compound & space group & functional & result \\
\hline
SnPb3Se3Te & R3m, rhombohedral & LDA & cell volume (hexagonal axes, Z = 3) 725.4 Å³; volume per atom 30.22 Å³ \\
AuSn8Sb & C222, orthorhombic & PBE & cell volume (Z = 2) 566.6 Å³ \\
LaIn3 & Pm-3m, cubic & AM05 & cell volume (Z = 1) 105.2 Å³ \\
BeAg2SiS4 & I-4 & PET-OMAD-S (machine-learned potential) & cell volume 297.1 Å³; number of atoms in the cell 16; volume per atom 18.57 Å³ \\
YbU(PO4)2 & C2, monoclinic & r2SCAN+U & cell volume 302.2 Å³; number of formula units Z 2 \\
ScMoSnN & P-6m2 & SevenNet-0 (machine-learned potential) & cell volume (8 atoms) 123.5 Å³; volume per atom 15.44 Å³ \\
Ba2Ge3 & Cmcm, orthorhombic & r²SCAN & cell volume 602.6 Å³; number of formula units Z 4 \\
D0a TaNi3 & - & SevenNet-l3i5 (machine-learned potential) & cell volume 98.46 Å³; number of formula units Z 2 \\